r²SCAN+rVV10 run on ordered Ba₂SeI₀.₅Br₀.₅ (space group P2/m) finished: abs(CQ) for Br = 4.89 MHz, highest zero-field quadrupole resonance frequency of the Br nuclei = 2.48 MHz
HISS run on Cu₂DyLaSi₂ (space group P-3m1) finished: magnetization M = 0.8 μB per atom
r²SCAN+D3(BJ)+SOC run on ZrCuSiAs-type ZnLaAsO, copper dopant on a zinc site (Cu_Zn), substitution level 1/8 finished: ΔE_sub = 0.6 eV
r²SCAN+rVV10 run on C₁₂H₁₆CaN₁₂O₁₆Rb₂ (space group C2/m) finished: splitting of the top two valence bands = 0.00 eV
r²SCAN+rVV10 with HSE06 band edges run on ordered Mg₀.₅Hg₀.₅SnP₂ (space group I-4), magnesium vacancy defect (v_Mg), optimal growth conditions for forming the defect (remark: further charges may be stable) finished: formation energy in the +3 charge state with the Fermi level at the valence band maximum = 1.50 eV, formation energy in the +2 charge state with the Fermi level at the valence band maximum = 1.02 eV, formation energy in the +1 charge state with the Fermi level at the valence band maximum = 1.51 eV, formation energy in the 0 charge state with the Fermi level at the valence band maximum = 2.21 eV, formation energy in the -2 charge state with the Fermi level at the valence band maximum = 3.56 eV
r²SCAN+rVV10 run on InAs (space group Pbam) finished: mass density = 5.54 g/cc, formation energy with respect to competing phases = 27 meV atom⁻¹, atomization energy per atom = 3.19 eV/atom; vs observed: InAs (zinc-blende, F-43m): density 5.668 g/cm³ (X-ray density from lattice constant); InAs (zincblende, F-43m): cohesive energy 600 kJ/mol (heat of atomization at 298 K, from thermochemical data)
HSE06 run on Nb₂Ba₂TeO₁₀ (space group Pbca) finished: high-frequency dielectric constant ε∞ = 3.64, refractive index n = 1.91, birefringence = 0.110, below-bandgap Fresnel reflectance = 0.098, electronic polarisability = 25.3 Å³ per formula unit
HSE06 run on AlScCO (space group P6₃mc) finished: theoretical Eg (direct) = 3.49 eV